DFT results

antifluorite Ca2Si (temperature: 300) was studied in r2SCAN, where its LTC in the direction of easiest heat flow at 300 K from the phonon Boltzmann equation at the r2SCAN level equals 8.99 W/m·K, its κL (avg., isotopically pure, 300 K, r2SCAN-BTE) equals 9.21 W/m·K, its 4ph scattering rate Γ_4ph normalised by the total rate for heat-carrying modes at 300 K (BTE with r2SCAN force constants) equals 5 % and its mean free path above which phonons carry half of the heat at 300 K (Boltzmann transport, r²SCAN) equals 38.6 nm.
fergusonite-type NdTaO4 (temperature: 300) was studied in r2SCAN, where its LTC in the direction of easiest heat flow at 300 K from the phonon Boltzmann equation at the r2SCAN level equals 4.97 W/m·K, its κL (avg., isotopically pure, 300 K, r2SCAN-BTE) equals 4.29 W/m·K, its 4ph scattering rate Γ_4ph normalised by the total rate for heat-carrying modes at 300 K (BTE with r2SCAN force constants) equals 8 % and its mean free path above which phonons carry half of the heat at 300 K (Boltzmann transport, r²SCAN) equals 15.8 nm.
Within r2SCAN, hexagonal rubidium zinc phosphide (RbZnP) in P63/mmc (temperature: 300) is found to have a LTC in the direction of easiest heat flow at 300 K from the phonon Boltzmann equation at the r2SCAN level of 5.13 W/m·K, a smallest principal value of the lattice thermal conductivity tensor at 300 K calculated with the r²SCAN functional of 1.95 W/m·K, a κL,max/κL,min (r2SCAN, 300 K) of 2.6, a κL (avg., isotopically pure, 300 K, r2SCAN-BTE) of 4.25 W/m·K, an average relative linewidth ⟨Γ/ω⟩ at 300 K from the r2SCAN phonon Boltzmann equation of 1.4 % and a mean free path above which phonons carry half of the heat at 300 K (Boltzmann transport, r²SCAN) of 13.6 nm.
Within r2SCAN, α-Na2UO4 (temperature: 300) is found to have a LTC in the direction of easiest heat flow at 300 K from the phonon Boltzmann equation at the r2SCAN level of 7.82 W/m·K, a smallest principal value of the lattice thermal conductivity tensor at 300 K calculated with the r²SCAN functional of 2.22 W/m·K, a κL,max/κL,min (r2SCAN, 300 K) of 3.5, a κL (avg., isotopically pure, 300 K, r2SCAN-BTE) of 4.10 W/m·K, a mean relative phonon linewidth at 300 K (r2SCAN) of 3.6 % and a Wigner coherence term as a fraction of the total lattice thermal conductivity at 300 K (r2SCAN, Boltzmann transport) of 7 %.
orthorhombic magnesium vanadium nitride (Mg2VN3) in Cmc21 (temperature: 300, grain: 20) was studied in r2SCAN, where its LTC in the direction of easiest heat flow at 300 K from the phonon Boltzmann equation at the r2SCAN level equals 36.85 W/m·K, its κL (avg., isotopically pure, 300 K, r2SCAN-BTE) equals 35.98 W/m·K, its 4ph scattering rate Γ_4ph normalised by the total rate for heat-carrying modes at 300 K (BTE with r2SCAN force constants) equals 3 %, its mean free path above which phonons carry half of the heat at 300 K (Boltzmann transport, r²SCAN) equals 89.3 nm, its lattice thermal conductivity along the a axis at 300 K from the Boltzmann transport equation with r2SCAN equals 31.54 W/m·K and its lattice thermal cond. κ_latt ∥ b (T = 300 K, r2SCAN, Boltzmann eq.) equals 36.85 W/m·K.
Within r2SCAN, trigonal LuAlTeO6 in P312 (temperature: 300) is found to have a LTC in the direction of easiest heat flow at 300 K from the phonon Boltzmann equation at the r2SCAN level of 14.10 W/m·K, a κL (avg., isotopically pure, 300 K, r2SCAN-BTE) of 13.36 W/m·K, a 4ph scattering rate Γ_4ph normalised by the total rate for heat-carrying modes at 300 K (BTE with r2SCAN force constants) of 3 % and a mean free path above which phonons carry half of the heat at 300 K (Boltzmann transport, r²SCAN) of 64.0 nm.
hexagonal potassium zinc antimonide (KZnSb) in P63/mmc (temperature: 300, grain: 50) was studied in r2SCAN, where its LTC in the direction of easiest heat flow at 300 K from the phonon Boltzmann equation at the r2SCAN level equals 3.84 W/m·K, its κL (avg., isotopically pure, 300 K, r2SCAN-BTE) equals 2.91 W/m·K, its 4ph scattering rate Γ_4ph normalised by the total rate for heat-carrying modes at 300 K (BTE with r2SCAN force constants) equals 17 %, its mean free path above which phonons carry half of the heat at 300 K (Boltzmann transport, r²SCAN) equals 22.2 nm and its ratio of polycrystalline to single-crystal lattice thermal conductivity for 50 nm grains at 300 K in r2SCAN equals 60 %.
Within r2SCAN, monoclinic lithium aluminum fluoride (LiAlF4) in C2/c (temperature: 300) is found to have a LTC in the direction of easiest heat flow at 300 K from the phonon Boltzmann equation at the r2SCAN level of 9.10 W/m·K, a smallest principal value of the lattice thermal conductivity tensor at 300 K calculated with the r²SCAN functional of 3.62 W/m·K, a κL,max/κL,min (r2SCAN, 300 K) of 2.5, a κL (avg., isotopically pure, 300 K, r2SCAN-BTE) of 6.37 W/m·K, a mean relative phonon linewidth at 300 K (r2SCAN) of 2.3 % and a Wigner coherence term as a fraction of the total lattice thermal conductivity at 300 K (r2SCAN, Boltzmann transport) of 10 %.
Within r2SCAN, trigonal copper zinc rhodium oxide (CuZn3RhO5) in P3m1 (temperature: 300) is found to have a LTC in the direction of easiest heat flow at 300 K from the phonon Boltzmann equation at the r2SCAN level of 31.28 W/m·K, a κL (avg., isotopically pure, 300 K, r2SCAN-BTE) of 28.50 W/m·K, a 4ph scattering rate Γ_4ph normalised by the total rate for heat-carrying modes at 300 K (BTE with r2SCAN force constants) of 11 %, a mean free path above which phonons carry half of the heat at 300 K (Boltzmann transport, r²SCAN) of 63.1 nm and a lattice thermal conductivity enhancement on isotopic purification at 300 K (r2SCAN) of 8.4 %.
Within r2SCAN, B-Nb2O5 in C2/c (temperature: 300) is found to have a LTC in the direction of easiest heat flow at 300 K from the phonon Boltzmann equation at the r2SCAN level of 8.46 W/m·K, a smallest principal value of the lattice thermal conductivity tensor at 300 K calculated with the r²SCAN functional of 5.36 W/m·K, a κL,max/κL,min (r2SCAN, 300 K) of 1.6, a κL (avg., isotopically pure, 300 K, r2SCAN-BTE) of 6.99 W/m·K, a mean relative phonon linewidth at 300 K (r2SCAN) of 2.1 % and a Wigner coherence term as a fraction of the total lattice thermal conductivity at 300 K (r2SCAN, Boltzmann transport) of 8 %.
Rh2S3 in R-3c (temperature: 300) was studied in r2SCAN, where its LTC in the direction of easiest heat flow at 300 K from the phonon Boltzmann equation at the r2SCAN level equals 27.78 W/m·K, its smallest eigenvalue of the κL tensor at 300 K (r2SCAN-BTE) equals 25.13 W/m·K, its κL anisotropy (max/min) at 300 K from the r²SCAN phonon BTE equals 1.11, its κL (avg., isotopically pure, 300 K, r2SCAN-BTE) equals 26.19 W/m·K, its mean relative phonon linewidth at 300 K (r2SCAN) equals 0.4 % and its Wigner coherence term as a fraction of the total lattice thermal conductivity at 300 K (r2SCAN, Boltzmann transport) equals 0.0 %.
Within r2SCAN, LuAl(BO3)2 in R-3 (temperature: 300, grain: 20) is found to have a LTC in the direction of easiest heat flow at 300 K from the phonon Boltzmann equation at the r2SCAN level of 13.48 W/m·K, a κL (avg., isotopically pure, 300 K, r2SCAN-BTE) of 12.95 W/m·K, a 4ph scattering rate Γ_4ph normalised by the total rate for heat-carrying modes at 300 K (BTE with r2SCAN force constants) of 4 % and a mean free path above which phonons carry half of the heat at 300 K (Boltzmann transport, r²SCAN) of 87.6 nm.